Simulation summary

- Ca2ScInO in P4/mmm: r²SCAN unscreened plasma frequency 0.93 eV, root-mean-square Fermi velocity 2.41 ×10⁵ m/s, ρ_0 × λ 150 ×10⁻¹⁶ Ω m², plasma frequency along the direction where it is lowest 0.81 eV, maximum plasma energy ħω_p 0.99 eV, resistivity scaling figure of merit ρλ for the best axis 136 ×10⁻¹⁶ Ω m²